Task: estimate the r2SCAN+U and HSE06 result for Mn4Ta2O9 (P-3c1).
Answer: centre of the most intense infrared absorption band 589 1/cm, infrared intensity IIR of the strongest IR-active phonon 2776 km/mol, infrared intensity sum 13171 km/mol and highest polar longitudinal optical phonon frequency 770 1/cm

Q: What does r2SCAN+rVV10 and HSE06 give for IMnSbSe2 (C2/m)?
A: The centre of the most intense infrared absorption band is 112 1/cm, the infrared intensity IIR of the strongest IR-active phonon is 478 km/mol, the infrared intensity sum is 1585 km/mol and the highest polar longitudinal optical phonon frequency is 231 1/cm.

Task: estimate the DFT-r2SCAN result for AlIn2N3 (Cmc2_1).
Answer: centre of the most intense infrared absorption band 482 1/cm, infrared intensity IIR of the strongest IR-active phonon 1196 km/mol, infrared intensity sum 5963 km/mol and highest polar longitudinal optical phonon frequency 753 1/cm

Task: estimate the DFT-r2SCAN result for LiGaCl4 (P21/c).
Answer: centre of the most intense infrared absorption band 225 1/cm, infrared intensity IIR of the strongest IR-active phonon 230 km/mol, infrared intensity sum 1143 km/mol and highest polar longitudinal optical phonon frequency 417 1/cm